Simulation summary

B20 CrGe, at 6 GPa
functional: DFT-r2SCAN
remark: doubtful
mean atomic volume: 13 A^3/atom

cubic GaCuPdRh in F-43m, #216
functional: DFT-r2SCAN
reflectivity for light of wavelength 450 nm: 52 %
reflectivity for light of wavelength 550 nm: 55 %
reflectivity for light of wavelength 633 nm: 53 %
reflectivity for light of wavelength 650 nm: 53 %

LaVO4 in P21/c, (001) surface, ending in O over 2 O, from the bulk band edges
functional: DFT-HSE06
surface ionization energy: 8.5 eV

orthorhombic SnCdCu2S2Te2 in Fmm2, #42, at 2 GPa
functional: DFT (LDA)
lowest q = 0 optical phonon frequency ν_opt (minus sign if imaginary): 39.00 cm⁻¹

tetragonal Sn3Ba4O10 in I4/mmm, #139, N_O center, site 4c at 0 0.5 0, in the growth that favours it most
functional: r2SCAN with HSE06 band edges
defect formation energy at the valence band maximum (q = +1): 1.58 eV
defect formation energy at the valence band maximum (q = 0): 2.90 eV
defect formation energy at the valence band maximum (q = -1): 5.21 eV

monoclinic ordered CuGaSe1.5S0.5 in C2, #5, at 600 K
functional: DFT-r2SCAN
intragranular κ_lat along the a axis (grain size 100 nm): 1.8 W/(m K)
lattice contribution to the thermal conductivity along b within one grain of size 100 nm: 1.8 W/(m K)
intragranular κ_lat along the c axis (grain size 100 nm): 1.7 W/(m K)

InVO4 (001) [Cmcm] with a MgGeO3 (010) [C2/c] overlayer
functional: r2SCAN+rVV10
interfacial work of separation: 1.71 J/m²
shortest nearest-neighbour distance across the interface: 1.89 Å
interface dipole (ID): 0.88 eV

orthorhombic Ga8Rh3Y3 in Immm, #71
functional: DFT-r2SCAN
ωp (E ∥ a): 3.3 eV
plasma energy ħω_p in the b direction: 3.6 eV
ωp (E ∥ c): 2.4 eV

rhombohedral TiNa6Cl8 in R-3m, #166
functional: DFT-HSE06
max abs(m) in Ti atomic spheres: 1.59 μB

zinc-blende Ge0.5Si0.5, Pt_Ge center, in the growth that favours it most
functional: r2SCAN with HSE06 band edges
defect formation energy at the valence band maximum (q = +2): 1.60 eV
defect formation energy at the valence band maximum (q = +1): 1.21 eV
defect formation energy at the valence band maximum (q = 0): 1.29 eV
defect formation energy at the valence band maximum (q = -1): 2.04 eV
defect formation energy at the valence band maximum (q = -2): 3.11 eV

(01-2)-oriented triclinic Mn3O5 surface in P-1, #2, O-terminated, with O and O beneath
functional: DFT-r2SCAN
vertical relaxation of surface oxygen (negative towards the centre of the slab): -0.17 Å

Ba2SrUO6 in P21/c, holes
functional: r2SCAN with spin–orbit coupling
peak thermoelectric power factor per relaxation time at 300 K: 16 ×10¹⁰ W/(m K² s)
peak thermoelectric power factor per relaxation time at 600 K: 20 ×10¹⁰ W/(m K² s)
peak thermoelectric power factor per relaxation time at 900 K: 19 ×10¹⁰ W/(m K² s)

MoOF3 in Cm, at 300 K
functional: r2SCAN+U+rVV10
median vg (heat carriers, highest-κ direction): 2.6 km s⁻¹
median relaxation time τ of the heat carriers in the direction of maximum thermal conductivity: 2.8 ps

trigonal GaPrTeO6 in P-31c, #163
functional: DFT-r2SCAN
remark: 4f levels left out
E_hull: 0.0 meV/atom
density: 6.07 g/cm^3
formation energy E_f calculated with spin–orbit coupling (SOC): -2.189 eV atom⁻¹

cubic ordered Al0.75In0.25Se in Pm-3m, #221, +0.8% uniaxial strain along [110]
functional: DFT-PBEsol
lowest q = 0 optical phonon frequency ν_opt (minus sign if imaginary): 55.93 cm⁻¹

SrCrSn(PO4)3 in R-3
functional: DFT-HSE06
max abs(m) in Cr atomic spheres: 2.46 μB

karrooite (Ti2MgO5)
functional: r2SCAN+U
lattice thermal conductivity along the a axis at 300 K from the Boltzmann transport equation with r2SCAN+U: 11.70 W/(m K)
lattice contribution to the thermal conductivity along b at 300 K (Peierls–Boltzmann equation, r2SCAN with a Hubbard U correction): 10.22 W/(m K)
c-axis lattice thermal conductivity at 300 K from the Boltzmann transport equation with r2SCAN+U: 10.77 W/(m K)
maximum directional κL at 300 K from the r2SCAN+U phonon Boltzmann transport equation: 11.70 W/(m K)
phonon mean free path at 50% cumulative lattice thermal conductivity at 300 K (BTE, r2SCAN+U): 69.7 nm
κl,avg (300 K, isotopically pure, BTE, r²SCAN+U): 10.95 W/(m K)

tetragonal AlCuMn in P4/nmm, #129
functional: DFT-r2SCAN
Mn-3d N(EF) per eV per Mn atom: 0.62
Cu-3d N(EF) per eV per Cu atom: 0.065
Al-3p N(EF) per eV per Al atom: 0.22

glassy (Ga2O3)0.274(GeO2)0.382(ZnO)0.344
functional: r2SCAN+rVV10
remark: a learned potential made the glass
harmonic lattice specific heat CV at 100 K: 0.216 J/(g K)
harmonic lattice specific heat CV at 150 K: 0.315 J/(g K)
harmonic lattice specific heat CV at 200 K: 0.392 J/(g K)
harmonic lattice specific heat CV at 250 K: 0.451 J/(g K)
harmonic lattice specific heat CV at 300 K: 0.495 J/(g K)
harmonic lattice specific heat CV at 400 K: 0.555 J/(g K)

monoclinic Na3CuCO7P in P2_1/m, #11
functional: DFT-r2SCAN
net spin moment: 0.0 μB/atom

scheelite WCaO4
functional: DFT-r2SCAN
bulk modulus K: 84 GPa
measured: bulk modulus = 76.5 GPa (scheelite, single crystal, 298 K, adiabatic)

rhombohedral ZrSc2CaO6 in R-3, #148
functional: SevenNet-0 (machine-learned potential)
lowest q = 0 optical phonon frequency ν_opt (minus sign if imaginary): 118.8 cm⁻¹

La3Ag2Zn in P4/mmm
functional: DFT-r2SCAN
density of states at the Fermi level: 0.78 per eV per atom

trigonal NbZrC in P-3m1, #164, 2 + 2 superlattice
functional: DFT-HSE06
remark: doubtful: it includes the strain energy of another functional's geometry
formation energy: -0.7 eV atom⁻¹

ErH3 in Fm-3m
functional: DFT-r2SCAN
⟨V_Bader⟩(Er): 13.4 Å^3
⟨V_Bader⟩(H): 6.4 Å^3

orthorhombic NbHfSc14 in Amm2, #38
functional: DFT-r2SCAN
⟨V_Bader⟩(Sc): 20.9 Å^3
⟨V_Bader⟩(Hf): 40.8 Å^3
⟨V_Bader⟩(Nb): 45.1 Å^3

tetragonal PtRh2YB in P4/mmm, #123
functional: DFT-r2SCAN
real relative permittivity (n² − k²) at 633 nm: 7.4
Im(ε) at 633 nm: 30

yavapaiite-type BaGe(PO4)2 in C2/m, Cl on O's site, site 4i at 0.32 0 0.88, in the growth that favours it most
functional: r2SCAN with HSE06 band edges
defect formation energy at the valence band maximum (q = +1): -1.73 eV
defect formation energy at the valence band maximum (q = 0): 2.76 eV
defect formation energy at the valence band maximum (q = -1): 6.83 eV

orthorhombic NH4CH2NS2 in Pca2_1, #29
functional: DFT-HSE06
calculated energy band gap: 3.7 eV

monoclinic ZnN6 in C2, #5, electrons
functional: HSE06 with spin–orbit coupling
thermoelectric power at 900 K and a carrier density of 1e+18 cm⁻³: -717 μV K⁻¹
thermoelectric power at 900 K and a carrier density of 1e+19 cm⁻³: -519 μV K⁻¹
thermoelectric power at 900 K and a carrier density of 1e+20 cm⁻³: -320 μV K⁻¹
thermoelectric power at 900 K and a carrier density of 1e+21 cm⁻³: -125 μV K⁻¹

Tb (0001) [P6_3/mmc] on AlN (10-10) [P6_3mc], coincidence cell 3
functional: r2SCAN+rVV10 with HSE06 band edges
remark: this method failed a lab check: a barrier's change between two metals on one substrate; 4f levels left out
Schottky barrier Φn: 2.23 eV
Schottky barrier Φp: 3.42 eV

tetragonal AlW8C3 in P422, #89
functional: DFT-r2SCAN
formation energy: 0.4 eV atom⁻¹